Simulation summary

Within HSE06, orthorhombic SnCd₃SeTe₃ [Amm2] (+1.5% [100]/[010] shear strain) is found to have an avg. NN distance rNN of 2.811 Å, a shortest Cd nearest-neighbour distance of 2.695 Å and a maximum distance from Cd to its first-shell neighbors of 2.985 Å.
monoclinic Ge₂TeSe₆ [C2/m] (cell parameters taken from Sn₂TeSe₆) was studied in r²SCAN+rVV10, where its avg. NN distance rNN equals 2.614 Å and its average nearest-neighbor distance at the 6-coordinate Ge site equals 2.620 Å.
Within HSE06, rhombohedral InGaAl₅As₇ [R3m] (cell parameters taken from InGaAl₅P₇) is found to have an avg. NN distance rNN of 2.381 Å and an average nearest-neighbor distance at the 4-coordinate As site of 2.398 Å.
tetragonal Fe₄Ir(110) [I4/m] (slab thickness = 4.6 Å) was studied in PBEsol, where its avg. NN distance rNN equals 2.389 Å, its separation of the film's two opposite outermost atomic planes equals 3.641 Å and its minimum interatomic distance equals 2.359 Å.
Within r²SCAN, orthorhombic TaVSn [Imma] (cell parameters taken from TaVGa) is found to have an avg. NN distance rNN of 2.640 Å and an average nearest-neighbor distance at the 6-coordinate Sn site of 2.530 Å.
orthorhombic MgZnGeO₄ [Imma] (cell parameters taken from MgZnSnO₄) was studied in r²SCAN, where its avg. NN distance rNN equals 1.972 Å and its average nearest-neighbor distance at the 6-coordinate Ge site equals 1.981 Å.
cubic Hf₃InN [Pm-3m] (cell parameters taken from Ti₃InN) was studied in r²SCAN, where its avg. NN distance rNN equals 2.267 Å and its average nearest-neighbor distance at the 2-coordinate Hf site equals 2.094 Å.
Within r²SCAN, orthorhombic BaIr₂Sn₂(010) [Fddd] (slab thickness = 8.6 Å) is found to have an avg. NN distance rNN of 2.756 Å, a separation of the film's two opposite outermost atomic planes of 7.182 Å and a minimum interatomic distance of 2.556 Å.
Within PBEsol, orthorhombic LaGaO₃ [Pnma] (+1.2% [100]/[010] shear strain) is found to have an avg. NN distance rNN of 2.062 Å, a shortest La nearest-neighbour distance of 2.393 Å and a maximum distance from La to its first-shell neighbors of 2.804 Å.
The (11-20) surface of Sc2BiTe [R-3m] (4.2 Å film) was studied in r²SCAN, where its avg. NN distance rNN equals 2.835 Å, its separation of the film's two opposite outermost atomic planes equals 3.004 Å and its minimum interatomic distance equals 2.823 Å.
tetragonal BaSr₂Ti₃O₉ [P4/mmm] (+1% biaxial strain parallel to (100), zero out-of-plane strain) was studied in r²SCAN, where its avg. NN distance rNN equals 2.137 Å, its shortest Sr nearest-neighbour distance equals 2.762 Å and its maximum distance from Sr to its first-shell neighbors equals 2.801 Å.
Within r²SCAN, NbPt [P2/m] (+1.12% shear strain between [001] and [010]) is found to have an avg. NN distance rNN of 2.795 Å, a shortest Nb nearest-neighbour distance of 2.794 Å and a maximum distance from Nb to its first-shell neighbors of 2.997 Å.